Simulation summary

At the r²SCAN level, FeNi6Pd2 [C2/m] shows a magnetization of 0.91 T and a spin polarization at the Fermi level of -67 %.